Simulation summary

Within PBEsol, CeSF in P4/nmm is found to have a DOS within ~0.4 eV of EF of 2.295 states/eV per atom, a spin polarization near EF of 84.24 % and a maximum atom-resolved spin moment of 0.830 μ_B.

Within HSE06, substitutional silicon on the carbon site (Si_{C}) in orthorhombic W2C (substituted fraction x = 1/8) is found to have a DOS within ~0.4 eV of EF of 0.373 states/eV per atom.

A neutral carbon vacancy defect (Vac_{C}) in Ti4SnC2Se in No. 187 (32-atom simulation cell) was studied in PBEsol, where its DOS within ~0.4 eV of EF equals 0.517 states/eV per atom.

A neutral tellurium vacancy defect (Vac_{Te}) (site 3 of 5) in HfPd4Te5Se5 in No. 156 (45-atom simulation cell) was studied in optB88-vdW, where its DOS within ~0.4 eV of EF equals 0.436 states/eV per atom.

MgCu2O3 in No. 59 was studied in LDA+U, where its DOS within ~0.4 eV of EF equals 0.345 states/eV per atom.

Within PBEsol, substitutional gallium on the silicon site (Ga_{Si}) in Sc2AlSi2 in No. 12 (substituted fraction x = 1/12) is found to have a DOS within ~0.4 eV of EF of 0.500 states/eV per atom.

Within optPBE-vdW, substitutional cadmium on the magnesium site (Cd_{Mg}) (site 2 of 3) in SrMg9Y2 in No. 12 (substituted fraction x = 1/27) is found to have a DOS within ~0.4 eV of EF of 0.826 states/eV per atom.

Within PBEsol, a neutral Ga vacancy (next to 6 Ga and 6 Mo) in TiMo3Ga2C2 in P3m1 (32-atom cell) is found to have a DOS within ~0.4 eV of EF of 0.481 states/eV per atom.

A neutral boron interstitial (B_{i}) in SrAuZn3 in No. 107 (25-atom simulation cell) was studied in HSE06, where its DOS within ~0.4 eV of EF equals 0.394 states/eV per atom.

A neutral nickel vacancy defect (Vac_{Ni}) (site 3 of 4) in Mg3Ni8Sn in No. 8 (36-atom simulation cell) was studied in HSE06, where its DOS within ~0.4 eV of EF equals 0.590 states/eV per atom.

HfScAu8Zn2 in No. 2 (at p = 4.5 GPa) was studied in r2SCAN, where its DOS within ~0.4 eV of EF equals 0.318 states/eV per atom.

TaMoRu2Ni2Si6 in Cm (+1% uniaxial strain along [001]) was studied in r2SCAN, where its DOS within ~0.4 eV of EF equals 0.376 states/eV per atom, its strain energy Es equals 0.530 meV per atom and its σ_uniaxial (tensile > 0) equals 1.116 GPa.

A neutral tungsten vacancy defect (Vac_{W}) in Ta3W in No. 166 (32-atom simulation cell) was studied in HSE06, where its DOS within ~0.4 eV of EF equals 0.846 states/eV per atom.

Within r2SCAN, ε-Ti2N in P42/mnm is found to have a DOS within ~0.4 eV of EF of 0.467 states/eV per atom and a highest Γ-point phonon frequency of the simulation cell of 642.9 cm^-1.

Sr4BiTe3 in Pm-3m was studied in r²SCAN+SOC, where its DOS within ~0.4 eV of EF equals 0.434 states/eV per atom.

Sr3TiAl2O9 in P-3m1 (+0.5% biaxial strain in the (0001) plane) was studied in HSE06, where its DOS within ~0.4 eV of EF equals 0.401 states/eV per atom, its strain energy Es equals 0.630 meV per atom and its ⟨σ∥⟩ (tension positive) equals 1.725 GPa.